DFT results

Formula & Symmetry & Theory & Remark & Result \\
\hline
Sn2 Tm1 Zn1 & P4/nmm, no. 129 & r²SCAN & 4f levels left out & energy above the hull (EAH) 33 meV per atom; electronic density of states at the Fermi level N(EF) 0.39 per eV per atom; Sommerfeld constant without mass enhancement 3.64 mJ/(mol K²); volumetric mass density 8.69 g/cc; heat of formation with spin-orbit effects included -0.436 eV/atom \\
Ca2GeBr6 & P-31m & r2SCAN+rVV10 & - & CV,m at 50 K 108.9 J/(mol K); CV,m at 100 K 175.5 J/(mol K); CV,m at 200 K 209.7 J/(mol K); CV,m at 298 K 217.8 J/(mol K); CV,m at 600 K 222.3 J/(mol K); CV,m at 1000 K 224.1 J/(mol K) \\